Computed values

Task: estimate the DFT (LDA) result for MgCdSe2 (R3m).
Answer: volume of the unit cell (hexagonal axes) 316.1 Å³ and number of formula units Z 3

Task: estimate the PET-OMat-S (machine-learned potential) result for Sn4GeSe5 (I4).
Answer: unit cell volume 542.7 Å³ and number of formula units Z 2

Q: What does hybrid DFT (HSE06) give for In3Al2PSb4 (C2)?
A: The unit cell volume is 608.1 Å³ and the number of formula units Z is 2.

Task: estimate the DFT (LDA) result for KS (P-6m2).
Answer: unit-cell volume 109.1 Å³ and number of atoms in the cell 4

Q: What does SCAN give for YScAg4 (Cmmm)?
A: The cell volume V (12 atoms) is 235.4 Å³.

Task: estimate the HSEsol result for TaTi5C3 (P31m).
Answer: unit cell volume (Z = 1) 115.8 Å³

Q: What does optB86b-vdW give for RhPd (R-3m)?
A: The unit cell volume (hexagonal axes) is 172.1 Å³ and the number of formula units Z is 6.

Q: What does DFT (r2SCAN) give for Pt3In2Te2 (R-3m)?
A: The unit cell volume (hexagonal axes, 21 atoms) is 452.4 Å³ and the volume per atom is 21.54 Å³.

Q: What does revPBE give for MnCd3O4 (P4/mmm)?
A: The volume of the conventional unit cell is 107.4 Å³ and the number of atoms in the cell is 8.

Task: estimate the optB88-vdW result for RbAg2PS4 (I-42m).
Answer: conventional cell volume 378.7 Å³, number of atoms in the cell 16 and volume per atom 23.67 Å³

Q: What does DFT (LDA) give for BaAuAlH6 (F-43m)?
A: The unit cell volume (36 atoms) is 445.1 Å³.

Q: What does DFT-PBE give for TaTiO4 (Cmmm)?
A: The unit cell volume (12 atoms) is 137.5 Å³.

Q: What does hybrid DFT (HSE06) give for Li2KICl2 (I-42m)?
A: The conventional cell volume (Z = 4) is 652.5 Å³ and the volume per atom is 27.19 Å³.

Q: What does PET-OMat-S (machine-learned potential) give for CaEu3Sn8 (P-3m1)?
A: The unit cell volume is 373.6 Å³ and the number of formula units Z is 1.

Task: estimate the r²SCAN+rVV10 result for TlBaTaS4 (Pnma).
Answer: unit cell volume (28 atoms) 800.5 Å³ and volume per atom 28.59 Å³

Q: What does DFT-PBE give for YTc2 (P6_3/mmc)?
A: The cell volume (Z = 4) is 222.2 Å³.